DFT results

Formula & Space group & Theory & Result \\
\hline
Na2HgBrCl3 & Amm2 & PET-OMAD-S+D3(BJ) (machine-learned potential) & cell volume V (14 atoms) 336.3 Å³ \\
Th2Ir6B3 & Pmm2 & PBEsol & cell volume V (11 atoms) 159.4 Å³; volume per atom 14.49 Å³ \\
B1 CsBr & - & MACE-MPA-0 (machine-learned potential) & cell volume V 395.2 Å³; number of formula units Z 4; volume per atom 49.40 Å³ \\
LaRu3Si2 & P6/mmm & r2SCAN & cell volume V 100.5 Å³; number of atoms in the cell 6; volume per atom 16.74 Å³ \\
MoSe2 & P63mc & LDA & cell volume V (6 atoms) 114.8 Å³ \\
Ti2N2S & P63/mmc & r2SCAN & cell volume V (Z = 2) 120.4 Å³ \\
B11 TiCu & - & PBE & cell volume V 57.71 Å³; number of atoms in the cell 4; volume per atom 14.43 Å³ \\
Sr3P2S8 & P-3m1 & r2SCAN+rVV10 & cell volume V 304.5 Å³; number of atoms in the cell 13; volume per atom 23.42 Å³ \\
Ca2AuGa & Fm-3m & r2SCAN & cell volume V 381.3 Å³; number of atoms in the cell 16 \\
ScInF6 & R-3 & r2SCAN & cell volume V (hexagonal axes, 24 atoms) 365.5 Å³ \\
Ca3Fe2O5 & Immm & PBE+U & cell volume V 262.6 Å³; number of atoms in the cell 20 \\
BaPbHf2O6 & I-42m & SevenNet-0 (machine-learned potential) & cell volume V 290.2 Å³; number of formula units Z 2 \\
ZrTi4C5 & I4/m & r2SCAN & cell volume V 215.4 Å³; number of formula units Z 2 \\
SrPb2SiCl2 & C2/m & LDA & cell volume V (12 atoms) 347.7 Å³ \\
MnHfN2 & P4/mmm & r2SCAN & cell volume V (Z = 1) 43.60 Å³ \\
coesite (SiO2) & C2/c & r2SCAN & cell volume V 549.9 Å³; number of atoms in the cell 48; volume per atom 11.46 Å³ \\